Calculated properties

- Ca$_{2}$Al$_{3}$ (Fdd2): hybrid DFT (HSE06) cell volume V 985.7 Å³, number of atoms in the cell 40
- B$_{8}$P$_{6}$SbAs (Amm2): DFT (PBEsol) cell volume V (Z = 2) 399.1 Å³